First-principles data

cubic Rb2TlRhF6 (space group Fm-3m) / MS1 / volume of the unit cell: 775.4 Å³ / number of formula units Z: 4
tetragonal Fe2Co3Cu3 (space group P4mm) / DFT (PBEsol) / cell volume V (8 atoms): 87.79 Å³
orthorhombic LiInS2 / r2SCAN meta-GGA / conventional cell volume (16 atoms): 366.4 Å³
monoclinic Cd4TeSe2S (space group Pm) / Stillinger-Weber (force field) / cell volume V: 227.1 Å³ / number of formula units Z: 1
orthorhombic Sc2TaMn2 (space group Cmmm) / MACE-MPA-0 (machine-learned potential) / cell volume: 175.0 Å³ / number of formula units Z: 2
anatase TiO2 (space group I41/amd) / DFT-LDA / unit-cell volume (Z = 4): 132.5 Å³ / volume per atom: 11.04 Å³
Pt (space group Fm-3m) / optB88-vdW / volume of the conventional unit cell (4 atoms): 63.16 Å³ / volume per atom: 15.79 Å³
rhombohedral Ag4Co3IrTe8 (space group R-3m) / SevenNet-l3i5 (machine-learned potential) / conventional cell volume (hexagonal axes, 48 atoms): 1252 Å³
rhombohedral Cd2HfZrO6 (space group R3) / DFT (PBE) / unit cell volume (hexagonal axes): 408.9 Å³ / number of formula units Z: 3
BaRh6Si4 (space group P-6m2) / r2SCAN meta-GGA / unit-cell volume: 166.0 Å³ / number of formula units Z: 1
monoclinic AlTa3N6 (space group Cm) / r2SCAN meta-GGA / cell volume V: 273.4 Å³ / number of formula units Z: 2 / volume per atom: 13.67 Å³
monoclinic Sr7CaNb16O32 (space group Cm) / r2SCANh / volume of the conventional unit cell: 1480 Å³ / number of formula units Z: 2